Formula  Space group  Method  Result
ZnSnS  P21  r2SCAN+rVV10  unit cell volume 1900 Å³; number of atoms in the cell 78
ScNiSi3  Cmmm  r2SCAN+rVV10  unit cell volume 300.0 Å³; number of formula units Z 4; volume per atom 15.00 Å³
GeMoO4  C2/m, No. 12  r2SCAN0  unit cell volume (Z = 4) 239.0 Å³
ordered Si0.5Sn0.5  Pm-3m, No. 221  LDA  unit-cell volume 40.61 Å³; number of atoms in the cell 2; volume per atom 20.30 Å³
Li3TaO4  P2/c, No. 13  HSE06  unit cell volume 149.3 Å³; number of atoms in the cell 16; volume per atom 9.330 Å³
La8GeSe7  Fm-3m, No. 225  r2SCAN+rVV10  volume of the unit cell 1822 Å³; number of atoms in the cell 64; volume per atom 28.47 Å³
HAlO2  R3m, No. 160  PBEsol  unit cell volume (hexagonal axes) 93.12 Å³; number of atoms in the cell 12
Ga4AlP2Sb3  Cm, No. 8  r2SCAN  cell volume V 502.9 Å³; number of formula units Z 2